Calculated properties

CaMgPt (space group Pnma) by r2SCAN meta-GGA → heat capacity Cv at 50 K 24.9 J/(mol K), heat capacity Cv at 100 K 49.2 J/(mol K), heat capacity Cv at 200 K 66.0 J/(mol K), heat capacity Cv at 298 K 70.8 J/(mol K), heat capacity Cv at 600 K 73.8 J/(mol K), heat capacity Cv at 1000 K 74.4 J/(mol K)